DFT (r2SCAN) gives Cs3TlF6 (I4/mmm) a cell volume (Z = 2) of 487.3 Å³ and a volume per atom of 24.37 Å³.
PET-OMAD-S (machine-learned potential) predicts that In6AlP5Sb2 (R3m) has a cell volume (hexagonal axes, 42 atoms) of 1134 Å³.
DFT-PBEsol gives PbSO4 (I41/a) a cell volume of 315.1 Å³ and a number of formula units Z of 4.
DFT-PBEsol predicts that LaFe2Al (R-3m) has a cell volume (hexagonal axes) of 223.4 Å³ and a number of formula units Z of 3.